DFT results

* Ti6GaSn2 [P-62m]: PBEsol (remark: without LO-TO splitting) highest zone-center phonon 309 cm-1
* Sc2Zr [Cmcm]: r2SCAN states at the Fermi level per eV per atom of its element (Sc 3d) 0.99, states at the Fermi level per eV per atom of its element (Zr 4d) 1.22
* AgCuHgSiS4 [I-4]: HSE06 calculated band gap 1.50 eV
* Ni2Rh9Cu [P4/mmm]: r2SCAN electrons per atom (filled shells, Ni 3d) 8.7, band centre from the Fermi level (filled shells, Ni 3d) -2.37 eV, electrons per atom (filled shells, Rh 4d) 8.2, band centre from the Fermi level (filled shells, Rh 4d) -2.99 eV, electrons per atom (filled shells, Cu 3d) 9.7, band centre from the Fermi level (filled shells, Cu 3d) -2.88 eV
* CoRu7 [P-6m2]: r2SCAN shear modulus 173 GPa, Young's modulus 439 GPa, Poisson ratio 0.27, density 12.1 g/cm³, hydrostatic bulk modulus 313 GPa, universal anisotropy index 0.06
* HfRh2Cu [Fm-3m]: r2SCAN states at Fermi level with spin-orbit coupling 0.72 per eV per atom, cohesive energy with spin-orbit coupling 5.74 eV/atom
* Sr3Ir4Si4 [I-43m]: r2SCAN bulk modulus 132 GPa
* SrSnS2 [P2_1/c], free carriers (electrons): HSE06+SOC Seebeck coefficient at 300 K (doping 1e+18 per cm³) -474 μV/K, Seebeck coefficient at 300 K (doping 1e+19 per cm³) -281 μV/K, Seebeck coefficient at 300 K (doping 1e+20 per cm³) -118 μV/K, Seebeck coefficient at 300 K (doping 1e+21 per cm³) -28 μV/K
* Mg2NiSn2 [I4_1/amd]: r2SCAN states at the Fermi level 0.40 per eV per atom
* molybdenum trichloride oxide [P2_1/c]: r2SCAN+U+rVV10 shear modulus 7.1 GPa, Young's modulus 18.5 GPa, Poisson ratio 0.29, density 3.17 g/cm³, hydrostatic bulk modulus 14.0 GPa, universal anisotropy index 2.3 [experiment: density 3.151 g/cm³ (monoclinic, single crystal, X-ray density, X-ray diffraction)]
* Mg2Pt3Cu2 [Cmmm]: r2SCAN interband ε2 (0.5 eV) 59, interband ε2 (0.75 eV) 39, interband ε2 (1 eV) 29, interband ε2 (1.25 eV) 22, interband ε2 (1.5 eV) 21, interband ε2 (2 eV) 18
* BiMgCrO5 [P21/c]: r2SCAN+U electron density of states mass 8.4 m_e, effective density of conduction states at 300 K 6.1e+20 per cm³, distance to the next conduction band of its spin 0.00 eV, distance to the conduction bottom of the other spin 0.99 eV, hole mass 2.7 m_e, hole density of states mass 1.7 m_e
* Ba4Zn4N [I4/mmm]: r2SCAN states at the Fermi level per eV per atom of its element (Ba 5d) 1.02, states at the Fermi level per eV per atom of its element (Zn 3d) 0.007, states at the Fermi level per eV per atom of its element (N 2p) 0.18
* Sr4TaTi3O12 [Im-3m], neutral native O interstitial, 40-atom cell, μi = μi(pure element): HSE06 (remark: doubtful: it includes the strain energy of another functional's geometry) formation energy -0.62 eV
* ordered HfSb0.5As0.25P0.25 [P-3m1]: HISS calculated band gap 0.00 eV
* YFBr2 [P6_3/mmc], 2D form, 3-layer: r2SCAN+D3(BJ) cleavage energy 0.21 J/m2
* Ta5Nb2Co6 [R-3m]: r2SCAN states at the Fermi level per eV per atom of its element (Ta 5d) 0.68, states at the Fermi level per eV per atom of its element (Nb 4d) 1.06, states at the Fermi level per eV per atom of its element (Co 3d) 0.79
* As2TeSe6 [C2/m]: r2SCAN+rVV10 highest phonon frequency 274 cm-1, mean phonon frequency 124 cm-1, Debye temperature of the mean phonon frequency 237 K, widest phonon gap 0 cm-1, zero point energy 23.0 meV/atom, isochoric specific heat at 298 K 0.289 J/(g K)
* a-Ge–Te–S (29 at.% Ge, 7 at.% Te and 64 at.% S): r2SCAN+rVV10 (remark: a learned potential made the glass) density 2.91 g/cm³
* ordered HgSn0.5Si0.5As2 [I-4]: Boltzmann equation in r2SCAN share of the lattice thermal conductivity that is tunnelling between modes at 300 K by the Boltzmann equation in r2SCAN 8.07 %, mean width of the phonons, as a share of their frequency, at 300 K by the Boltzmann equation in r2SCAN 2.89 %
* TaV8W3 [P3m1]: r2SCAN formation energy -0.07 eV/atom
* Sc2NbWC3H [R-3m]: r2SCAN density 7.37 g/cm³, energy above competing phases -10 meV/atom, cohesive energy 6.60 eV/atom, states at Fermi level 0.27 per eV per atom
* LaYPdZn [F-43m]: PBEsol lowest optical phonon at the zone centre (negative if imaginary) 49.42 cm⁻¹
* Ba2IrO4 [I4/mmm], +0.5% biaxial strain in the (110) plane: HSE12+SOC density of states within about 0.2 eV of the Fermi level 0.162 states/eV per atom, energy relative to the unstrained cell 0.524 meV/atom, mean in-plane stress, positive in tension 1.076 GPa
* MgTiCuIn [P4mm]: PBEsol lowest optical phonon at the zone centre (negative if imaginary) 95.62 cm⁻¹, resistivity from phonons at 300 K (in the basal plane) 40.28 μΩ cm, resistivity from phonons at 300 K (along c) 50.91 μΩ cm, electron-phonon coupling constant λ 0.456, electrons' mean free path at 300 K 4.118 nm
* LiTaF6 [R-3], Ta on Li's site, in the growth that favours it most: r2SCAN with HSE06 band edges formation energy with Fermi level at valence band top (charge +5) -19.52 eV, formation energy with Fermi level at valence band top (charge +4) -19.94 eV, formation energy with Fermi level at valence band top (charge +3) -15.71 eV, formation energy with Fermi level at valence band top (charge +2) -10.28 eV, formation energy with Fermi level at valence band top (charge +1) -3.70 eV, formation energy with Fermi level at valence band top (charge 0) 3.35 eV
* TiPdGe [Pnma]: PBEsol (remark: without LO-TO splitting) highest zone-center phonon 287 cm-1
* Fm-3m ScN(100) on Fd-3m Gd2Ti2O7(100): r2SCAN+rVV10 with HSE06 band edges (remark: 4f levels left out) valence offset (film less substrate) 2.48 eV, conduction offset (film less substrate) -1.09 eV
* diantimony triselenide [C2/m]: HSE06+SOC undoped Seebeck coefficient (best conducting, 600 K) -383 μV/K, undoped Seebeck coefficient (best conducting, 900 K) -383 μV/K, undoped Seebeck coefficient (second, 600 K) -373 μV/K, undoped Seebeck coefficient (second, 900 K) -238 μV/K, undoped Seebeck coefficient (third, 600 K) 56 μV/K, undoped Seebeck coefficient (third, 900 K) 69 μV/K
* indium trichloride [C2/m], at T = 600 K: r2SCAN+rVV10 lattice thermal conductivity 1.1 W/(m K), isotopically pure lattice thermal conductivity 1.1 W/(m K), lattice thermal conductivity in 100 nm grains 0.96 W/(m K), lattice thermal diffusivity 0.73 mm²/s, isochoric heat capacity 1.55 MJ/(m³ K), heat capacity weighted anharmonic linewidth percent of frequency 6.4
* P63/mmc Ru(0001) on F-43m YPtSb(110): r2SCAN+rVV10 shortest distance across 2.71 Å, interface dipole 1.53 eV
* TlPuO4 [P21/c]: r2SCAN electron density of states mass 5.0 m_e, effective density of conduction states at 300 K 2.8e+20 per cm³, distance to the next conduction band of its spin 0.08 eV, hole mass 3.7 m_e, hole density of states mass 4.7 m_e, effective density of valence states at 300 K 2.6e+20 per cm³